formula, symmetry, case, functional, result
tetragonal GaZr4Si(101) surface, P4/mcc, 6.2 Å slab, r²SCAN, work function 3.40 eV
orthorhombic C5H5BrClN, Pca2_1, at a pressure of 0.5 GPa, LDA, mean electron mass 3.03 electron masses